Cs2Rb2ZnBi2 [R-3m] by HSE06 => calculated bandgap energy 0.86 eV